Simulation summary

Crystal; Symmetry; System; Theory; Remark; Result
NaYb(BH4)4; C2/c; -; HSE06; -; calculated band gap 4.29 eV
Cu2HgSiTe2Se2(001); C2; outermost layer half a layer of Hg, subsurface Te; r²SCAN+rVV10; -; surface energy σ 0.52 J/m2
half-Heusler ScNiBi; F-43m; -; r²SCAN; -; "ion-clamped dielectric constant 19.6; phonon contribution to the static permittivity 4.12; refractive index 4.42; birefringence Δn 0.000; reflectance in the transparent region below the gap 0.398; electronic part of the polarisability (α_el) 12.3 Å³ per formula unit"
CaSc2O4; Cmcm; O_{i} defect; r²SCAN with HSE06 band edges; -; "ZPL (e⁻ capture at q = +1) 3.77 eV; relaxation energy for electron capture in charge state +1 1.18 eV; luminescence peak if a centre of charge +1 captures an electron radiatively 2.59 eV; full width at half maximum of the emission band at room temperature for electron capture at charge +1 0.67 eV"
Na3EuBr6; R3; -; r²SCAN+rVV10; -; total magnetic moment per atom 0.60 μ_B/atom
DyNi2Si2; I4/mmm; -; r²SCAN; -; "ħω_p (intraband, unscreened) 5.11 eV; smallest principal value of unscreened ħω_p 4.61 eV; lowest plasmon excitation energy 17.04 eV; localized surface plasmon resonance quality factor −ε_1/ε_2 at 633 nm 0.16; percentage of solar radiation absorbed by an opaque slab 42 %; T_lum (film thickness 10 nm) 43 %"
Sr2Pt2Bi3; C2/m; -; r²SCAN+rVV10; -; "mean Bader charge on strontium atoms 1.37 e; mean Bader charge on platinum atoms -1.24 e; mean Bader charge on bismuth atoms -0.09 e"
C9H9N5O; P-1; -; r²SCAN+rVV10; -; "electric field gradient (EFG) V_zz at oxygen nuclei -13.2 ×10²¹ V/m²; O quadrupolar asymmetry parameter η_Q 0.64; magnitude of C_Q(O) 8.18 MHz; highest zero-field quadrupole resonance frequency of the O nuclei 2.30 MHz"
NbRh6Ir2; C2/m; -; r²SCAN; -; "average volume of niobium atoms by Bader partitioning 11.4 Å3; average volume of rhodium atoms by Bader partitioning 14.1 Å3; average volume of iridium atoms by Bader partitioning 16.1 Å3"
Rb2LiRhBr6; P-3m1; -; r²SCAN+rVV10; -; "hull distance 6 meV/atom; cohesive energy 3.20 eV/atom; crystallographic density D_x 4.39 g/cc"
VSe; P63/mmc; (0001) plane strained biaxially by -1.6%; TPSS; not the ground state; total magnetic moment per atom 1.35 μ_B/atom
orthorhombic LiMgN; -; -; r²SCAN; -; "√⟨u²⟩ per Cartesian component for Li at 298 K 0.107 angstrom; √⟨u²⟩ per Cartesian component for Mg at 298 K 0.072 angstrom; √⟨u²⟩ per Cartesian component for N at 298 K 0.072 angstrom"
C26H36Cd2N2S6(-111); P-1; outermost layer H (out of HS), subsurface H, C (out of CH), half a layer of H, H (out of CH), H2S, C, S (out of HS) and CdNH2; r²SCAN+rVV10; -; calculated energy gap at the surface 2.88 eV
pyrochlore La2Sn2O7; -; temperature: 300; Boltzmann equation in PET-MAD, on a structure that the potential relaxed and DFT didn't; -; "isotropic average of the lattice thermal conductivity κ_l at room temperature from MLP-based BTE calculations 5.88 W m⁻¹ K⁻¹; highest principal lattice thermal conductivity at room temperature from the Peierls–Boltzmann equation with a machine-learned force field 5.88 W m⁻¹ K⁻¹; Boltzmann-transport lattice thermal conductivity κ_l along the poorest-conducting direction at room temperature from a machine-learned force field 5.88 W m⁻¹ K⁻¹; ratio of maximum to minimum directional lattice thermal conductivity at room temperature from the Boltzmann transport equation with a machine learning interatomic potential 1.00; average lattice thermal conductivity without isotope scattering at room temperature from the Boltzmann transport equation with a machine-learned interatomic potential 5.90 W m⁻¹ K⁻¹; mode-averaged relative phonon linewidth ⟨Γ/ω⟩ (MLFF + BTE, 300 K) 2.20 %"
Tl6TeO12; R-3; temp. 300 K; r²SCAN; -; "phononic part of the thermal conductivity for heat flow along the crystallographic a axis 2.9 W m⁻¹ K⁻¹; phonon thermal conductivity along b 2.9 W m⁻¹ K⁻¹; lattice thermal conductivity along the c axis 2.8 W m⁻¹ K⁻¹"
C6H14N2O10; P-1; -; r²SCAN+rVV10; -; formation energy -0.58 eV/atom